r²SCAN+U run on Rb2UI2Cl4 (space group I4/mmm) finished: site moments (U) = 1.86 μB
LC-ωPBE run on scandium niobium sulfide (ScNbS4) (space group C2/m) finished: theoretical band gap = 5.92 eV
r²SCAN+rVV10 run on C14H14N4O4Zn (space group Cc) finished: hole mass (at 11° from the normal to the bc plane) = 8.4 m_e, hole mass (at 11° from c) = 48 m_e
DFT-r2SCAN run on RbZn4Sb3O12 (space group R3) finished: r2SCAN gap without the coupling = 2.46 eV
MVS run on V-Mo-Cr compound V2MoCr (space group Fm-3m) finished: density of states within about 0.2 eV of the Fermi level = 0.899 states/eV per atom, mean Fermi velocity = 4.828 10⁵ m/s
r²SCAN+rVV10 run on Im-3m Ta(110) on Pnma YF3(111) (remark: this method failed a lab check: work of separation) finished: work of separation = 1.02 J/m²
mBEEF run on In2Au2Pd (space group P-3m1) finished: formation energy = -0.33 eV/atom
HSE06 on a learned potential's paths run on orthorhombic lanthanum yttrium oxide (space group Pnma), vacancy-mediated O self-diffusion, ion charge: -2, path: the easiest finished: migration barrier = 0.45 eV